DFT results

AM05 run on ordered In0.2Al0.8Sb [No. 44], (001) plane strained biaxially by -1.5% finished: theoretical band gap = 0.93 eV
DFT-HSE06 run on KAcN4H8 [No. 15] finished: theoretical band gap = 3.75 eV
revPBE0 run on Zn2Hg4S3Se3 [No. 156], (0001) biaxial strain, ε∥ = -2.25%, ε⊥ = 0 finished: theoretical band gap = 1.12 eV
HSEsol run on Al2Ag2TeS3 [No. 5] finished: theoretical band gap = 2.55 eV
r2SCAN+rVV10 run on Ba3AuO4 [Pmma] finished: theoretical band gap = 2.30 eV
HISS+SOC run on CdRu2V [No. 225], at p = 10 GPa finished: theoretical band gap = 0.00 eV
DFT-HSE06 run on Bi2GdO4At [No. 123] finished: theoretical band gap = 1.20 eV
DFT-HSE06 run on MgSc2GaZrN5 [P3m1] finished: theoretical band gap = 1.95 eV